DFT results

1. NaC$_3$H$_2$O$_3$N$_3$·H$_2$O (P-1): r2SCAN+rVV10 shortest O–H bond length 0.98 Å, shortest N–H bond length 1.03 Å, shortest C–O bond length 1.24 Å, shortest C–N bond length 1.34 Å, shortest Na–O bond length 2.30 Å
2. zirconium pyroarsenate (ZrAs$_2$O$_7$) (C2/c): r2SCAN shortest As–O bond length 1.66 Å, shortest Zr–O bond length 2.06 Å
3. SrFeAl$_{11}$ (C2/m): r2SCAN shortest Fe–Al bond length 2.57 Å, first-neighbor distance r(Al–Al) 2.59 Å, shortest Sr–Al bond length 3.29 Å
4. Cs$_2$Pb$_2$TeSe$_2$ (C2/m): r2SCAN+rVV10 shortest Pb–Se bond length 2.83 Å, shortest Pb–Te bond length 2.96 Å, shortest Cs–Se bond length 3.60 Å
5. orthorhombic cesium potassium gallium phosphide (Cs2KGaP2) (Ibam): r2SCAN+rVV10 shortest Ga–P bond length 2.46 Å, shortest K–P bond length 3.18 Å, shortest Cs–P bond length 3.42 Å
6. Rb$_2$KSnF$_8$ (P2/m): r2SCAN first-neighbor distance r(F–F) 1.96 Å, shortest Sn–F bond length 1.96 Å, shortest K–F bond length 2.68 Å, shortest Rb–F bond length 2.71 Å
7. NH$_4$Sc(NH$_3$)F$_4$ (C2): r2SCAN+rVV10 shortest N–H bond length 1.01 Å, shortest H–F bond length 1.74 Å, shortest Sc–F bond length 1.92 Å
8. Yb2WO6 (P2/c): r2SCAN shortest W–O bond length 1.84 Å, shortest Yb–O bond length 2.21 Å
9. Ca$_2$RhB (R3m): r2SCAN+rVV10 shortest Rh–B bond length 2.12 Å, shortest Ca–B bond length 2.96 Å, shortest Ca–Rh bond length 2.96 Å
10. Hf4GaGe7 (I-4m2): r2SCAN first-neighbor distance r(Ge–Ge) 2.62 Å, shortest Ga–Ge bond length 2.66 Å, shortest Hf–Ge bond length 2.73 Å
11. Bi2AuF12 (P-1): r2SCAN+rVV10 shortest Bi–F bond length 1.97 Å, shortest Au–F bond length 2.09 Å
12. BaMg$_2$Ag$_3$ (Cmcm): r2SCAN shortest Mg–Ag bond length 2.78 Å, first-neighbor distance r(Ag–Ag) 2.80 Å, shortest Ba–Ag bond length 3.46 Å
13. NaLiS (P4/nmm): r2SCAN shortest Li–S bond length 2.45 Å, shortest Na–S bond length 2.81 Å
14. Ba$_3$Sr$_4$Sn$_4$ (Immm): r2SCAN first-neighbor distance r(Sn–Sn) 3.05 Å, shortest Sr–Sn bond length 3.35 Å, shortest Ba–Sn bond length 3.70 Å
15. AgCu$_3$F$_6$ (C2/m): r2SCAN+U shortest Cu–F bond length 1.91 Å, shortest Ag–F bond length 2.47 Å
16. Ca$_2$AlVO$_6$ (P2$_1$/c): r2SCAN shortest V–O bond length 1.87 Å, shortest Al–O bond length 1.89 Å, shortest Ca–O bond length 2.35 Å
17. Hf3Si (Pm-3m): r2SCAN first-neighbor distance r(Hf–Hf) 3.01 Å, shortest Hf–Si bond length 3.01 Å
18. Y(BH4)3 (Fm-3c): r2SCAN shortest B–H bond length 1.22 Å, shortest Y–H bond length 2.31 Å
19. Ta$_6$Ru$_5$Rh (C2/m): r2SCAN shortest Ta–Ru bond length 2.63 Å, shortest Ta–Rh bond length 2.66 Å
20. Ba$_2$DyNpO$_6$ (C2/m): r2SCAN shortest Np–O bond length 2.14 Å, shortest Dy–O bond length 2.25 Å, shortest Ba–O bond length 2.71 Å
21. Sr$_3$Zn$_2$Sn$_7$ (Cmmm): r2SCAN shortest Zn–Sn bond length 2.61 Å, shortest Sr–Sn bond length 3.40 Å
22. Ag$_3$Cu$_2$F$_7$ (I4/mmm): r2SCAN+U shortest Cu–F bond length 1.87 Å, shortest Ag–F bond length 2.27 Å
23. Na$_2$BeTiS$_4$ (I-4): r2SCAN shortest Be–S bond length 2.12 Å, shortest Ti–S bond length 2.27 Å, shortest Na–S bond length 2.78 Å
24. Bi$_2$ZnO$_4$ (P4$_2$/mbc): r2SCAN shortest Bi–O bond length 2.07 Å, shortest Zn–O bond length 2.11 Å